Calculated properties

formula & theory & remark & bulk static dielectric constant of the film material along the film normal & bulk-crystal electronic permittivity of the film material in the film's out-of-plane direction \\
\hline
R-3c LaAlO3(01-12), distorted by relaxation, on Pnma SrRuO3(010) & r2SCAN+rVV10 & this method missed its lab check & 25.7 & 4.44 \\
Al2O3(100) [C2/m] grown on TiAl(001) [P4/mmm] & r2SCAN+rVV10 & this method missed its lab check & 8.03 & 3.01 \\